First-principles data

Formula  Space group  Theory  Result
FeLuNO  #123  OFR2  volume of the unit cell (Z = 1) 46.36 Å³
WZr4  #87  DFT (PBEsol)  cell volume V (Z = 2) 207.0 Å³
MoNb2Mg2O8  #15  r2SCAN+U  volume of the conventional unit cell 593.3 Å³; number of formula units Z 4
zinc-blende gallium monoarsenide  #216  PBE+D3(BJ)  unit cell volume (Z = 4) 183.1 Å³
NbTaSc2O8  #5  SevenNet-0 (machine-learned potential)  cell volume V 274.5 Å³; number of formula units Z 2; volume per atom 11.44 Å³
RhAl3  Pm-3n  r2SCAN meta-GGA  cell volume 115.6 Å³; number of formula units Z 2; volume per atom 14.45 Å³
bcc gold  -  DFT (PBE)  conventional cell volume (2 atoms) 36.44 Å³; volume per atom 18.22 Å³
SnHf2S2Se4  #156  r2SCAN+D3(BJ)  unit cell volume 221.0 Å³; number of atoms in the cell 9
Ti3AlTbCa3O12  #7  HSE06 hybrid DFT  conventional cell volume (40 atoms) 434.0 Å³
K6O2BrI  #123  SevenNet-0 (machine-learned potential)  cell volume V 302.0 Å³; number of formula units Z 1; volume per atom 30.20 Å³
PbTaSe2  #187  r2SCAN meta-GGA  volume of the conventional unit cell (4 atoms) 97.92 Å³
Cu5Pd4  #71  MACE-MPA-0 (machine-learned potential)  unit-cell volume 245.5 Å³; number of atoms in the cell 18
CrTa6C3S6  C2/m  r2SCAN meta-GGA  unit-cell volume (Z = 2) 489.9 Å³; volume per atom 15.31 Å³
IrRu2HfO8  #12  DFT (PBE)  volume of the unit cell 271.6 Å³; number of formula units Z 2
AlNiMnMg  #216  r2SCAN meta-GGA  cell volume 224.2 Å³; number of formula units Z 4
Sr3Au4Cu2  C2/m  PET-OMat-S (machine-learned potential)  conventional cell volume 449.3 Å³; number of formula units Z 2; volume per atom 24.96 Å³
Zr3SiC  #221  AM05  unit cell volume 86.75 Å³; number of formula units Z 1
Bi3YO4Se2  #38  HSE06 hybrid DFT  cell volume (20 atoms) 363.1 Å³
trivanadium silicide  #123  r2SCAN+SOC  cell volume V (4 atoms) 51.95 Å³
ZnW8  #139  DFT (PBEsol)  cell volume V (18 atoms) 279.5 Å³
Be2KBO3Cl2  #155  SevenNet-l3i5 (machine-learned potential)  unit cell volume (hexagonal axes, Z = 3) 455.7 Å³; volume per atom 16.88 Å³
NH4CrCl3  Cc  r2SCAN+rVV10  unit cell volume 990.0 Å³; number of formula units Z 8; volume per atom 13.75 Å³
Pb4HgNi  #97  revTPSS  volume of the conventional unit cell (12 atoms) 294.5 Å³; volume per atom 24.55 Å³
disodium metasilicate  #36  PBE0  unit cell volume 308.6 Å³; number of atoms in the cell 24; volume per atom 12.86 Å³